formula	space group	theory	result
CdZn4Se5	I-4m2	HSEsol	unit-cell volume 468.0 Å³; number of formula units Z 2
chalcopyrite copper aluminum diselenide	-	r²SCAN	unit cell volume 345.9 Å³; number of atoms in the cell 16
rhombohedral NbZrN2	R-3m	GGA-PBEsol	unit cell volume (hexagonal axes) 133.1 Å³; number of atoms in the cell 12
CdHg4Se5	I-4m2	r²SCAN	volume of the conventional unit cell (20 atoms) 588.3 Å³; volume per atom 29.42 Å³
nevskite (bismuth monoselenide)	-	LDA	unit cell volume 339.2 Å³; number of formula units Z 6
tetragonal Mo5W4Nb	P4/mmm	GGA-PBEsol	cell volume V 156.4 Å³; number of formula units Z 1; volume per atom 15.64 Å³
tetragonal niobium tetratelluride (NbTe4)	P4/mcc	PET-MAD-S 1.6 (machine-learned potential)	volume of the unit cell 303.8 Å³; number of formula units Z 2
monoclinic Ta5Ge	P2_1/m	r²SCAN	unit-cell volume 841.4 Å³; number of formula units Z 8
orthorhombic nickel monosilicide (NiSi)	Pmmn	r2SCAN+rVV10	unit cell volume 44.93 Å³; number of formula units Z 2
monoclinic Al2Cd2InScO8	Pm	MACE-MPA-0 (machine-learned potential)	volume of the conventional unit cell (Z = 1) 173.7 Å³
rhombohedral Li2AsBiO6	R3	GGA-PBEsol	volume of the conventional unit cell (hexagonal axes) 329.7 Å³; number of formula units Z 3; volume per atom 10.99 Å³
hexagonal bismuth tellurobromide (BiTeBr)	P6_3mc	rev-vdW-DF2	cell volume (6 atoms) 210.5 Å³
B2 LaMg	-	GGA-PBEsol	unit cell volume 59.79 Å³; number of formula units Z 1; volume per atom 29.89 Å³
cubic CuCo3N	Pm-3m	r²SCAN	unit cell volume 51.55 Å³; number of formula units Z 1
orthorhombic ScCuBaSe3	Cmcm	vdW-DF3-opt2	unit cell volume 566.2 Å³; number of formula units Z 4
hexagonal SnAuPd6	P-6m2	r²SCAN	unit cell volume (8 atoms) 126.3 Å³
orthorhombic NiCo3Fe4	Pmmm	GGA-PBEsol	cell volume 87.80 Å³; number of atoms in the cell 8
Mg3La	Fm-3m	rSCAN	volume of the unit cell 422.5 Å³; number of formula units Z 4
tetragonal NaKH2	P4/mmm	r2SCAN+D3(BJ)	unit cell volume 71.92 Å³; number of formula units Z 1
CaSn2O5	C2/c	GGA-PBEsol	unit cell volume 446.6 Å³; number of formula units Z 4; volume per atom 13.96 Å³
tetragonal cesium hydrogen difluoride	-	r²SCAN	cell volume 292.3 Å³; number of formula units Z 4
rhombohedral Sn2MgSrO6	R3	MS1	unit cell volume (hexagonal axes) 386.8 Å³; number of atoms in the cell 30
tetragonal Y5Sb4S	I4/m	r2SCAN+rVV10	unit cell volume 557.0 Å³; number of formula units Z 2
tetragonal Al4FeMn	P4/mmm	r²SCAN	unit cell volume 79.98 Å³; number of formula units Z 1